Computed values

Calculations on Zr2TiAuN (space group P4/mmm) with DFT-r2SCAN yield a density of states at the Fermi energy of 0.44 per eV per atom.